DFT results

DFT-r2SCAN predicts that Sr2AgSn3 in Fmmm has a density of electronic states at ε$_F$ of 0.24 per eV per atom.
r²SCAN+rVV10 gives orthorhombic Na$_2$SnTe$_2$S in #36 a ρ of 3.72 g/cm3, a decomposition energy (negative if stable) of 58 meV atom⁻¹ and an atomization energy per atom of 3.04 eV/atom.
DD-RSH-CAM+SOC gives monoclinic CsAuTe$_3$ in #15 a calculated band gap E$_g$ of 1.39 eV.
r²SCAN+rVV10 gives amorphous Ti80Nb12Pb8 oxide (remark: a learned potential made the glass) a c$_v$ (harmonic, 100 K) of 0.211 J/g·K, a c$_v$ (harmonic, 150 K) of 0.335 J/g·K, a c$_v$ (harmonic, 200 K) of 0.433 J/g·K, a c$_v$ (harmonic, 250 K) of 0.507 J/g·K, a c$_v$ (harmonic, 300 K) of 0.561 J/g·K and a c$_v$ (harmonic, 400 K) of 0.632 J/g·K.
HSE06+D3 gives GaBrI2 in C2/m (at 3 GPa) a lattice parameter a of 12.61 Å, a b lattice parameter of 7.023 Å, a c-axis lattice parameter of 7.694 Å, a ρ of 4.951 g/cm3, a nearest-neighbor distance averaged over all atoms of 2.455 Å and a smallest first-neighbour distance of iodine of 2.450 Å.
r²SCAN+rVV10 with HSE06 band edges predicts that a vertical YOBr/Bi$_2$Se$_3$ heterostructure of monolayers has a CBO (YOBr − Bi$_2$Se$_3$) of 3.26 eV.
r²SCAN+rVV10 with HSE06 band edges predicts that a substitutional P impurity at the S site in cubic Ag$_3$TaS$_4$ in #215 has a 0–0 transition energy for electron capture starting from charge state 0 of 1.70 eV, a Franck–Condon relaxation energy on electron trapping by the 0 charge state of 0.07 eV, a luminescence peak if a centre of charge 0 captures an electron radiatively of 1.63 eV and a FWHM at 300 K of the luminescence from electron capture by a centre of charge 0 of 0.15 eV.
r²SCAN+rVV10 predicts that orthorhombic La$_3$Ag$_{11}$ in #71 has a ρ of 8.76 g/cm3, a decomposition energy (negative if stable) of 42 meV atom⁻¹, an atomization energy per atom of 3.60 eV/atom and a density of states at the Fermi energy of 0.52 per eV per atom.
DFT-r2SCAN gives orthorhombic Zr$_4$ZnO$_2$ in #63 a net magnetization of 0.00 μ_B/atom.
DFT-HSE06 predicts that Ba4CaCu3O9 in Pm-3n has a calculated band gap E$_g$ of 0.00 eV.
DFT-r2SCAN predicts that hexagonal TiTe in #194 has an average spin moment per Ti atom including induced moments of 1.56 μB.
r²SCAN+U predicts that CoMnFe(PO4)3 in Pm has a spin splitting between the valence band edges of 0.02 eV and an opposite-spin CBM relative to the overall CBM of 0.13 eV.
DFT-r2SCAN gives rhombohedral ordered In$_{0.6}$Al$_{0.4}$P in #166 an E$_f$ of -0.18 eV/atom.
DFT-r2SCAN predicts that tetragonal La$_2$RhZn$_3$Ge$_4$ in #115 has a mean Bader atomic volume of lanthanum of 22.3 Å3, a mean Bader atomic volume of rhodium of 20.6 Å3, a mean Bader atomic volume of zinc of 15.2 Å3 and a mean Bader atomic volume of germanium of 20.7 Å3.
DFT-r2SCAN gives orthorhombic Zr$_5$Ir$_3$Au$_7$ in #63 an average volume per atom of 18.2 Å³/atom.
DFT (LDA) predicts that NbW3S3Se5 in P3m1 (at 2 GPa) has a mean density of states in a window of roughly ±0.4 eV centred on E$_F$ of 0.230 states/eV per atom.